Task: estimate the HSE12s result for WCo7 [No. 225] (remark: doubtful).
Answer: unit cell volume (32 atoms) 433.7 Å³

Q: What does DFT (PBEsol) give for AgGaSeTe [No. 156]?
A: The unit cell volume (Z = 1) is 110.0 Å³.